{"compound": "Pd2AgAu", "space_group": "P2/m", "method": "DFT (LDA)", "unit cell volume (4 atoms) [Å³]": 60.74}
{"compound": "Mn3K4H2S6", "space_group": "C2", "method": "DFT (r2SCAN)", "unit cell volume [Å³]": 662.7, "number of atoms in the cell": 30}
{"compound": "CdMg2S3", "space_group": "Fdd2", "method": "DFT (r2SCAN)", "unit cell volume [Å³]": 2258, "number of atoms in the cell": 96}
{"compound": "Al2CaS4", "space_group": "R-3m", "method": "HSE06+D3", "unit cell volume (hexagonal axes, Z = 3) [Å³]": 469.4, "volume per atom [Å³]": 22.35}
{"compound": "ZrGeSi2O8", "space_group": "Cmm2", "method": "SevenNet-0+D3(BJ) (machine-learned potential)", "unit cell volume (24 atoms) [Å³]": 230.1, "volume per atom [Å³]": 9.587}
{"compound": "Pd5AgP", "space_group": "P4/mmm", "method": "DFT (r2SCAN)", "unit cell volume [Å³]": 107.2, "number of formula units Z": 1, "volume per atom [Å³]": 15.32}
{"compound": "GaAl2N3", "space_group": "Imm2", "method": "DFT-PBEsol", "unit cell volume (12 atoms) [Å³]": 129.2, "volume per atom [Å³]": 10.77}
{"compound": "NiAs2", "space_group": "C2/c", "method": "DFT-PBEsol", "unit cell volume (Z = 4) [Å³]": 204.7}
{"compound": "MgK2C2O6", "space_group": "R-3m", "method": "hybrid DFT (HSE06)", "unit cell volume (hexagonal axes) [Å³]": 404.6, "number of formula units Z": 3}
{"compound": "LaTeSe2O", "space_group": "P4/nmm", "method": "hybrid DFT (HSE06)", "unit cell volume (10 atoms) [Å³]": 237.5}
{"compound": "Ti4GaAl5", "space_group": "P4/m", "method": "DFT (r2SCAN)", "unit cell volume (10 atoms) [Å³]": 158.5, "volume per atom [Å³]": 15.85}
{"compound": "CuRh", "space_group": "P4/nmm", "method": "LAK", "unit cell volume [Å³]": 54.07, "number of formula units Z": 2}
{"compound": "Sn2HgZn3Te6", "space_group": "P3m1", "method": "DFT-PBEsol", "unit cell volume [Å³]": 398.6, "number of formula units Z": 1}
{"compound": "MgBiLiCl6", "space_group": "R3", "method": "r²SCAN+rVV10", "unit cell volume (hexagonal axes, 27 atoms) [Å³]": 653.1, "volume per atom [Å³]": 24.19}
{"compound": "Zn3MgSe3Te", "space_group": "Cm", "method": "hybrid DFT (HSE06)", "unit cell volume [Å³]": 407.1, "number of atoms in the cell": 16}
{"compound": "beta-GaO2H", "space_group": "Pmn21", "method": "DFT (r2SCAN)", "unit cell volume [Å³]": 63.20, "number of formula units Z": 2, "volume per atom [Å³]": 7.900}
{"compound": "Be7CuB2", "space_group": "P4mm", "method": "DFT (r2SCAN)", "unit cell volume [Å³]": 82.50, "number of formula units Z": 1, "volume per atom [Å³]": 8.250}
{"compound": "AlNiTi", "space_group": "Amm2", "method": "PET-OMat-S (machine-learned potential)", "unit cell volume (Z = 8) [Å³]": 336.5, "volume per atom [Å³]": 14.02}
{"compound": "MnCuNaSe2", "space_group": "P4/nmm", "method": "DFT (r2SCAN)", "unit cell volume [Å³]": 226.8, "number of formula units Z": 2}
{"compound": "In4Sc2Te3S5", "space_group": "Pm", "method": "r²SCAN+D3(BJ)", "unit cell volume [Å³]": 387.2, "number of formula units Z": 1, "volume per atom [Å³]": 27.65}
{"compound": "HgMg3Te4", "space_group": "R3m", "method": "DFT (r2SCAN)", "unit cell volume (hexagonal axes, 24 atoms) [Å³]": 821.1}
{"compound": "CoNi", "space_group": "R-3m", "method": "DFT-PBEsol", "unit cell volume (hexagonal axes) [Å³]": 62.09, "number of atoms in the cell": 6, "volume per atom [Å³]": 10.35}
{"compound": "TiSiC2", "space_group": "P63mc", "method": "DFT (r2SCAN)", "unit cell volume [Å³]": 93.56, "number of formula units Z": 2}
{"compound": "Cu2Ag5", "space_group": "I4/mmm", "method": "DFT (r2SCAN)", "unit cell volume (Z = 2) [Å³]": 218.8}
{"compound": "Li9Mn4Ti3O16", "space_group": "P1", "method": "DFT (r2SCAN)", "unit cell volume [Å³]": 282.2, "number of atoms in the cell": 32}
{"compound": "YLaCa2", "space_group": "P4mm", "method": "r²SCAN+D3(BJ)", "unit cell volume (Z = 1) [Å³]": 152.4}
{"compound": "MgGeN2", "space_group": "P63/mmc", "method": "DFT (LDA)", "unit cell volume [Å³]": 107.7, "number of formula units Z": 2}
{"compound": "GeSnS2Te2", "space_group": "P-3m1", "method": "BEEF-vdW", "unit cell volume [Å³]": 158.2, "number of formula units Z": 1}
{"compound": "Pt4Y5", "space_group": "C2/m", "method": "DFT-PBEsol", "unit cell volume (Z = 2) [Å³]": 418.8}
{"compound": "GaClBr2", "space_group": "P1", "method": "r²SCAN+D3(BJ)", "unit cell volume [Å³]": 210.9, "number of atoms in the cell": 8, "volume per atom [Å³]": 26.37}
{"compound": "KO3Br", "space_group": "R3m", "method": "SevenNet-l3i5 (machine-learned potential)", "unit cell volume (hexagonal axes, Z = 3) [Å³]": 275.8}
{"compound": "Cu2LiNa2FrP2", "space_group": "C2/m", "method": "DFT-PBEsol", "unit cell volume [Å³]": 376.1, "number of atoms in the cell": 16}